Calculated properties

With DFT-LDA, we obtain for CsPN2 in Fd-3m an E_f of -0.9 eV atom⁻¹.